First-principles data

When cubic Rb$_{2}$LiRhF$_{6}$ (Fm$\bar{3}$m) is calculated with B1WC, the calculated bandgap energy is 4.02 eV.